DFT results

DFT (PBEsol) gives trigonal Ga2AlAsSb2 in P3m1 a volume of the conventional unit cell (6 atoms) of 161.1 Å³.

SevenNet-0 (machine-learned potential) gives monoclinic GeSi3C3Sn in Cm a unit cell volume (Z = 2) of 220.2 Å³.

WC gives orthorhombic CdHgZnSe3 in Imm2 a cell volume (12 atoms) of 316.3 Å³.

r²SCAN+rVV10 gives AgInHfTe3 in P21/m a cell volume of 348.1 Å³ and a number of formula units Z of 2.

hybrid DFT (HSE06) predicts that tetragonal MgLuNO in P4/mmm has a volume of the conventional unit cell (Z = 1) of 47.78 Å³.

DFT (r2SCAN) predicts that tetragonal V2RhPd2 in I4/mmm has a volume of the unit cell (10 atoms) of 138.8 Å³ and a volume per atom of 13.88 Å³.

DFT (r2SCAN) gives tetragonal Cs2KZrF6 in I4/mmm a unit-cell volume of 407.4 Å³, a number of atoms in the cell of 20 and a volume per atom of 20.37 Å³.

MACE-MPA-0+D3(BJ) (machine-learned potential) gives scheelite LuVO4 a unit cell volume (Z = 4) of 274.9 Å³.

DFT (r2SCAN) predicts that Ni2RhSi2 in C2/m has a cell volume V (Z = 4) of 239.6 Å³ and a volume per atom of 11.98 Å³.

DFT (PBE) predicts that monoclinic Ge2Bi2Te5 in Cm has a unit cell volume of 608.0 Å³ and a number of atoms in the cell of 18.

DFT (r2SCAN) gives trigonal Hf8Mo4CN3 in P-3m1 a conventional cell volume of 249.2 Å³ and a number of atoms in the cell of 16.

DFT (r2SCAN) gives monoclinic GeSi2O2 in P21 a cell volume V of 663.6 Å³ and a number of formula units Z of 8.

SCAN predicts that monoclinic NaRuO2 in C2/m has a unit cell volume (Z = 2) of 85.36 Å³.

DFT (r2SCAN) gives cubic Laves phase LaAl2 a volume of the unit cell of 537.5 Å³, a number of formula units Z of 8 and a volume per atom of 22.40 Å³.

HSEsol gives tetragonal Zn4SbPI2 in I-4 a unit cell volume of 443.2 Å³ and a number of atoms in the cell of 16.

r²SCAN+rVV10 gives rhombohedral Rb2LaSb4O12F in R-3 a volume of the conventional unit cell (hexagonal axes, Z = 3) of 955.8 Å³.